Simulation summary

Calculations on a vacancy of Hf next to interstitial H in monoclinic HfO2 in P21/c with PBE0 (remark: the host may rearrange around v_Hf–H_i(+1); the host may rearrange around v_Hf–H_i(0)) yield a (1+/0) thermodynamic transition level above the valence band edge of 1.51 eV.